Calculated properties

r2SCAN+rVV10 gives GaAuSiO$_5$ [C2/m] a conventional cell volume (Z = 4) of 358.1 Å³.

CHGNet 0.3.0 (machine-learned potential) predicts that In$_7$PAs$_6$ [R3m] has a unit cell volume (hexagonal axes, Z = 3) of 1225 Å³.

SevenNet-0 (machine-learned potential) gives Li$_2$AuAsTe$_4$ [P-42m] a cell volume (8 atoms) of 247.4 Å³.

PET-OMAD-S (machine-learned potential) gives W$_2$CsN$_6$ [Fd-3m] a volume of the unit cell (Z = 8) of 1220 Å³.

r2SCAN predicts that WGe2 [Fmmm] has a unit cell volume of 180.7 Å³ and a number of formula units Z of 4.

r2SCAN+rVV10 predicts that Bi$_2$AlHf$_4$N$_2$ [P6$_3$/mmc] has a volume of the conventional unit cell of 333.9 Å³, a number of formula units Z of 2 and a volume per atom of 18.55 Å³.

PBE gives RuAl (ruthenium aluminide) [R-3m] a conventional cell volume (hexagonal axes, 6 atoms) of 81.27 Å³ and a volume per atom of 13.54 Å³.

r2SCAN+SOC gives Ta$_4$ZrHf$_3$N$_4$ [I4mm] a conventional cell volume of 340.1 Å³, a number of formula units Z of 2 and a volume per atom of 14.17 Å³.